DFT results

Within r2SCAN, Ir2RuMn3Si3 in Amm2 is found to have a unit-cell volume (Z = 2) of 250.2 Å³ and a volume per atom of 13.90 Å³.
Within PBEsol, IrLa4SeS2 in P2/m is found to have a unit-cell volume (Z = 1) of 206.0 Å³ and a volume per atom of 25.75 Å³.